Calculated properties

When HfPtCa2Si2O10 [P-1] is calculated with r2SCAN, the magnetic moment per formula unit is 0.00 μB. We ran r2SCAN on hexagonal NiMg2 and found that its net moment is 0.00 μB/formula unit. We ran r2SCAN on BaLaFe2O6 [P4/mmm] and found that its magnetic moment is 0.00 μB per formula unit. When Sn2Pd6Ge [P-62m] is calculated with r2SCAN, the magnetic moment per formula unit is 0.00 μB. When SbAsO3 [P213] is calculated with PBE, the net moment is 0.00 μB/formula unit. When Cd2GeTe4 [P-42m] is calculated with r2SCAN+rVV10, the net moment per formula unit is 0.00 μB. When UY5N6 [C2/m] is calculated with r2SCAN, the total spin moment is 1.04 μB/formula unit. We ran r2SCAN on Ni2HoSi2 [I4/mmm] (remark: 4f moments left out) and found that its magnetic moment is 0.00 μB per formula unit.